Calculated properties

1. LaBi₂Cu₂O₄Se₂ [I4/mmm, no. 139]: r2SCAN+rVV10 plasma frequency 1.79 eV, rms Fermi velocity 3.25 ×10⁵ m/s, resistivity times mean free path 51.2 ×10⁻¹⁶ Ω m², lowest plasma frequency 0.24 eV, highest plasma frequency 2.18 eV, resistivity times mean free path along best axis 34.4 ×10⁻¹⁶ Ω m²
2. C₁₄H₄S₁₂ [P1̄, no. 2]: r2SCAN+rVV10 energy above hull 365 meV/atom, cohesive energy 4.82 eV/atom, density 2.05 g/cm³
3. ThCN [C2/m, no. 12]: r2SCAN+SOC undoped carriers of each sign (900 K) 3.3e+16 per cm³
4. 12R-PbI₂: r2SCAN shifted to the HSE06 gap+SOC refractive index at long wavelengths 2.57, electronic permittivity 6.60, refractive index at 589 nm 2.99, birefringence at long wavelengths 0.086, birefringence at 589 nm 0.260, onset of direct absorption at 1 per μm 2.11 eV; vs measured: PbI2 (2H, P-3m1): electronic permittivity 5.9 (along c); PbI2 (P-3m1): refractive index 2.7
5. Ca₂RhAs₂ [C2/m, no. 12]: r2SCAN meta-GGA formation energy -1.06 eV per atom
6. Na₂TiTeO₆ [R3, no. 146]: DFT (PBEsol) static dielectric constant 11.1
7. La₂AuZn₂ [C2/m, no. 12]: r2SCAN meta-GGA (remark: metallic, and in good metals electrons carry most of the heat) bulk over shear modulus 2.93, longitudinal sound speed 3.10 km/s, transverse sound speed 1.50 km/s, mean sound speed 1.69 km/s, Debye temperature 172 K, minimum lattice thermal conductivity 0.40 W/(m K)
8. TiAu [P4/mmm], (100) surface, ending in half a plane of Au over Ti: r2SCAN meta-GGA work function 4.31 eV
9. Ca₅Al₉ [R3̄m, no. 166]: linear response in r2SCAN electron-phonon coupling λ 0.33
10. spodumene (LiAlSi₂O₆), V_Al center, in the growth environment that most promotes this defect: r2SCAN with HSE06 band edges formation energy with Fermi level in mid gap 2.30 eV
11. BaZnO₂ [P3₁21, no. 152]: r2SCAN+rVV10, an upper bound depth of the polar well 0.0 meV per atom, barrier to reversing the polarisation 0.0 meV per atom
12. MgPtIn₅ [P4/mmm, no. 123]: r2SCAN meta-GGA mean Bader charge (Mg) 1.46 e, mean Bader charge (Pt) -1.27 e, mean Bader charge (In) -0.04 e
13. Ag₂NiO₃ [P3̄m1, no. 164]: r2SCAN+U daylight through a 10 nm film 83 %, width of hyperbolic range 0.00 eV, mean interband ε2 from 800 to 2500 nm 19
14. LiCo(SeO₄)₂ [C2/m, no. 12]: r2SCAN+U shifted to the HSE06 gap refractive index at long wavelengths 1.95, electronic permittivity 3.81, refractive index at 589 nm 2.07, birefringence at long wavelengths 0.042, birefringence at 589 nm 0.087, onset of direct absorption at 1 per μm 2.66 eV
15. Be(NH₃)₂F₂ [P2₁/c, no. 14]: r2SCAN+rVV10 nearest neighbours (N–H) 1.02 Å, nearest neighbours (Be–F) 1.53 Å
16. chalcopyrite BeSnN₂, temp. 300 K: r2SCAN meta-GGA median free path (heat carriers) 120 nm, median speed (heat carriers) 3.4 km/s, median lifetime (heat carriers) 30 ps